Calculated properties

Bi2YO4Br (P4/mmm, tetragonal) by r2SCAN meta-GGA => total spin moment per formula unit 0.00 μB
VZr2Si2 (P4/mbm, tetragonal) by r2SCAN meta-GGA => total spin moment per formula unit 0.00 μB
FeTl4Cl6 (Cc, monoclinic) by r²SCAN+U+rVV10 => total spin moment per formula unit 0.00 μB
Ga3Th4La3 (P-1, triclinic) by r2SCAN meta-GGA => total spin moment per formula unit 0.14 μB
Bi2Ge7Te10 (Cm, monoclinic) by r²SCAN+rVV10 => total spin moment per formula unit 0.00 μB
In2Ca3As4 (Pnnm, orthorhombic) by r2SCAN meta-GGA => total spin moment per formula unit 0.00 μB
AgPdTi2 (Fm-3m, cubic) by r2SCAN meta-GGA (remark: another spin order may be lower) => total spin moment per formula unit 2.44 μB
Ba3Al2P4 (C2/c) by r²SCAN+rVV10 => total spin moment per formula unit 0.00 μB